With r2SCAN meta-GGA, we obtain for tetragonal CaFeSn$_3$ in I4mm, #107 an avg. Im ε$_{inter}$ for λ from 800 to 2500 nm of 39.
With r2SCAN meta-GGA, we obtain for V5Mo in P-3m1 an avg. Im ε$_{inter}$ for λ from 800 to 2500 nm of 63.
Calculations on Ca2AgSi3 in Fddd with r2SCAN meta-GGA yield an avg. Im ε$_{inter}$ for λ from 800 to 2500 nm of 14.
Calculations on tetragonal NbGeSb in P4/nmm, #129 with r2SCAN meta-GGA yield an avg. Im ε$_{inter}$ for λ from 800 to 2500 nm of 14.
Calculations on hexagonal La$_5$Pb$_3$I in P6$_3$/mcm, #193 with r2SCAN meta-GGA yield an avg. Im ε$_{inter}$ for λ from 800 to 2500 nm of 21.
With r2SCAN meta-GGA, we obtain for tetragonal Ti$_4$Mn$_3$Ga in P4/mmm, #123 an avg. Im ε$_{inter}$ for λ from 800 to 2500 nm of 30.
With r2SCAN meta-GGA, we obtain for rhombohedral ScHf$_3$Zr$_3$N$_8$ in R-3m, #166 an avg. Im ε$_{inter}$ for λ from 800 to 2500 nm of 0.44.
With r2SCAN meta-GGA, we obtain for tetragonal NdCuGa$_3$ in I4mm, #107 an avg. Im ε$_{inter}$ for λ from 800 to 2500 nm of 39.
With r2SCAN meta-GGA, we obtain for rhombohedral Ca$_2$Pd$_3$Sn$_2$ in R3m, #160 an avg. Im ε$_{inter}$ for λ from 800 to 2500 nm of 28.
With r2SCAN meta-GGA, we obtain for tetragonal Ti$_2$ZnIn in P4/mmm, #123 an avg. Im ε$_{inter}$ for λ from 800 to 2500 nm of 27.
Calculations on tetragonal Cu$_5$Au in P4/mmm, #123 with r2SCAN meta-GGA yield an avg. Im ε$_{inter}$ for λ from 800 to 2500 nm of 15.
With r2SCAN meta-GGA, we obtain for hexagonal WCo$_7$ in P-6m2, #187 an avg. Im ε$_{inter}$ for λ from 800 to 2500 nm of 50.
With r2SCAN meta-GGA, we obtain for Sc3CoRu2Sn3 in P-62m an avg. Im ε$_{inter}$ for λ from 800 to 2500 nm of 25.
Calculations on Pd3CuAu2 in Cmmm with r2SCAN meta-GGA yield an avg. Im ε$_{inter}$ for λ from 800 to 2500 nm of 27.
With r2SCAN meta-GGA, we obtain for monoclinic La$_5$Ge$_5$Si$_2$ in C2/m, #12 an avg. Im ε$_{inter}$ for λ from 800 to 2500 nm of 31.
With r2SCAN meta-GGA, we obtain for monoclinic Sr$_3$Pd$_2$P$_4$ in C2/m, #12 an avg. Im ε$_{inter}$ for λ from 800 to 2500 nm of 9.0.